DFT (PBEsol) run on Pb8Se3S5 (space group P2/m) finished: unit cell volume = 427.8 Å³, number of formula units Z = 1, volume per atom = 26.74 Å³